DFT results

Task: estimate the r2SCAN+rVV10 result for CrAsSe3 (space group Pnma, orthorhombic).
Answer: bulk modulus 34 GPa

Q: What does r2SCAN shifted to the HSE06 gap give for Cs2CaPu3O12 (space group P-1, triclinic)?
A: The calculated onset above band gap is 0.04 eV, the onset of direct absorption at 10 per μm is 2.53 eV, the direct absorption at 589 nm is 0.00 per μm and the efficiency of an ideal solar cell 0.5 μm thick by direct absorption is 12.0 %.

Q: What does r²SCAN give for Ga5Al2 (space group P4/mbm)?
A: The states at the Fermi level is 0.34 per eV per atom.

Q: What does GGA-PBEsol give for Mg4ZnSSe4 (space group P1, triclinic) (uniaxially strained by -1% along [001])?
A: The mean electron mass is 0.18 m_e.

Q: What does r2SCAN+U give for BaFe2F8 (space group C2, monoclinic) (remark: without LO-TO splitting)?
A: The top optical phonon is 580 cm-1.

Q: What does r2SCAN+SOC give for holes in SrWON2 (space group P1) (remark: The undoped crystal's own electrons and holes change the coefficient by 10 μV/K or more up to 10¹⁹ per cm³ at 900 K, and the second set's often at heavier doping and lower temperature too. Those values hang on the gap, and on giving electrons and holes the same relaxation time. r2SCAN usually makes a gap too narrow. HSE06 gives these bands a gap of 1.41 eV)?
A: The Seebeck coefficient at 300 K (doping 1e+18 per cm³) is 611 μV/K, the Seebeck coefficient at 300 K (doping 1e+19 per cm³) is 413 μV/K, the Seebeck coefficient at 300 K (doping 1e+20 per cm³) is 220 μV/K and the Seebeck coefficient at 300 K (doping 1e+21 per cm³) is 52 μV/K.

Q: What does r²SCAN give for Y2Ru2Sn (space group C2/c, monoclinic)?
A: The nearest neighbours (Ru–Ru) is 2.39 Å, the nearest neighbours (Ru–Sn) is 2.72 Å and the nearest neighbours (Y–Ru) is 2.97 Å.

Q: What does r²SCAN give for YIrGa (space group Pnma)?
A: The states at Fermi level with spin-orbit coupling is 0.71 per eV per atom.

Task: estimate the r²SCAN result for CePrN2 (space group R-3m, rhombohedral).
Answer: absorption of a small sphere in water (400 to 700 nm) 15 μm²/μm³ and absorption of a small sphere in water (700 to 1350 nm) 12 μm²/μm³

Q: What does r2SCAN, from the elastic constants give for YSbO4 (space group P-1, triclinic)?
A: The longitudinal sound speed of a polycrystal is 6.41 km/s, the shear sound speed of a polycrystal is 3.34 km/s and the Debye temperature from the elastic constants is 470 K.

Q: What does r²SCAN give for FeNiAs4 (space group P2/m, monoclinic)?
A: The log moment slope with log volume is 3.10 and the hydrostatic bulk modulus is 122 GPa.

Task: estimate the HSE result for CdAlIO6 (space group P-31c, trigonal).
Answer: calculated band gap 3.9 eV

Task: estimate the r2SCAN+rVV10 result for Sr2GeTe4 (space group P21/m, monoclinic).
Answer: mean Bader charge (Sr) 1.51 e, mean Bader charge (Ge) 0.45 e and mean Bader charge (Te) -0.87 e

Q: What does r²SCAN give for tetragonal Ba2YCu3O6 (at T = 300 K)?
A: The lattice thermal conductivity within one 100 nm grain (a) is 4.2 W/(m K), the lattice thermal conductivity within one 100 nm grain (b) is 4.2 W/(m K) and the lattice thermal conductivity within one 100 nm grain (c) is 1.1 W/(m K).

Q: What does MACE-MPA-0+D3(BJ) (machine-learned potential) give for BaLa2S4 (space group Fd-3m, cubic)?
A: The volume is 33 Å³/atom.

Task: estimate the r2SCAN+rVV10 with HSE06 band edges result for I-42d CuBSe2(110) on Pa-3 RuSe2(100).
Answer: valence offset (film less substrate) 0.509 eV and conduction offset (film less substrate) 1.63 eV

Q: What does r²SCAN give for Zn3RuO5 (space group P63/mmc, hexagonal)?
A: The density is 6.08 g/cm³, the energy above competing phases is 201 meV/atom, the cohesive energy is 4.06 eV/atom and the states at Fermi level is 0.41 per eV per atom.

Q: What does r2SCAN+rVV10 give for In2I2Br (space group P1, triclinic)?
A: The energy of formation is -0.6 eV/atom.

Q: What does r²SCAN give for Sr2Ag4Zn3In (space group P-4m2, tetragonal)?
A: The bulk modulus is 57 GPa.

Q: What does r²SCAN give for ZnInAlO4 (space group Cmcm, orthorhombic) (at T = 300 K)?
A: The cubic forces at classical thermal displacements percent of harmonic is 16, the four phonon percent of heat carrying phonons scattering is 7 and the tunnelling percent of conductivity is 2.

Q: What does BEEF-vdW give for BiInOS2 (space group P4/nmm, tetragonal) (remark: doubtful)?
A: The hole mass (harmonic mean over directions) is 1.182 m_e.

Task: estimate the r2SCAN with HSE06 band edges result for N on O's site in Ba2Si3O8 (space group P21) (site 2a at 0.5 0.36 0.71).
Answer: unpaired electrons (charge +1) 0.00, unpaired electrons (charge 0) 1 and unpaired electrons (charge -1) 0.00

Q: What does mBJ give for Sc2Se2Te (space group Immm, orthorhombic) (-1% (001) biaxial strain)?
A: The mean electron mass is 0.74 m_e.

Task: estimate the r2SCAN+U result for Ba2NiTcO6 (space group R-3m, rhombohedral).
Answer: net moment 0.3 μB/atom

Task: estimate the r²SCAN result for Mn5Ge3 (10-10) (space group P63/mcm, hexagonal) (top layer Ge, then Mn).
Answer: moment within spheres of topmost atoms (Mn) 3.51 μB

Q: What does r2SCAN+rVV10 with HSE06 band edges give for F on Te's site in CaLaAgTe3 (space group P21/m) (site 2e at 0.58 0.25 0.34, in the growth that favours it most)?
A: The formation energy with Fermi level at valence band top (charge +1) is 1.18 eV and the formation energy with Fermi level at valence band top (charge 0) is 2.41 eV.

Task: estimate the PET-OMat-S+D3(BJ) (machine-learned potential) result for calcium nitride chloride (Ca2NCl) (space group R-3m, rhombohedral).
Answer: mean lattice thermal conductivity at 300 K 8.108 W/(m K), lattice thermal conductivity across the c axis at 300 K 9.766 W/(m K), lattice thermal conductivity along the c axis at 300 K 4.792 W/(m K) and mean lattice thermal conductivity at 300 K with a single isotope of each element 8.485 W/(m K)

Q: What does r²SCAN give for La2CF (space group R-3m, rhombohedral)?
A: The colour CIELAB (L*) is 54, the colour CIELAB (a*) is -3, the colour CIELAB (b*) is -2 and the colour CIELAB (C*) is 4.

Task: estimate the r²SCAN result for LaMg2InSi (space group I4mm).
Answer: site moments (La) 0.09 μB

Q: What does r2SCAN+SOC give for n-type carriers in Ba2TiS4 (space group P21/m, monoclinic)?
A: The highest power factor over relaxation time (300 K) is 7.9 ×10¹⁰ W/(m K² s), the highest power factor over relaxation time (600 K) is 12 ×10¹⁰ W/(m K² s) and the highest power factor over relaxation time (900 K) is 14 ×10¹⁰ W/(m K² s).

Task: estimate the r²SCAN result for Sc2InSi (space group P21/m, monoclinic).
Answer: elastic constant (C11) 159 GPa, elastic constant (C12) 42.7 GPa, elastic constant (C13) 47.8 GPa, elastic constant (C22) 150 GPa, elastic constant (C23) 67.5 GPa and elastic constant (C33) 119 GPa

Task: estimate the r2SCAN+rVV10 shifted to the HSE06 gap result for Cs2TiTeSe2 (space group Cmcm, orthorhombic).
Answer: refractive index at long wavelengths 2.46, electronic permittivity 6.04, refractive index at 589 nm 2.52, birefringence at long wavelengths 0.393, birefringence at 589 nm 0.703 and onset of direct absorption at 1 per μm 1.71 eV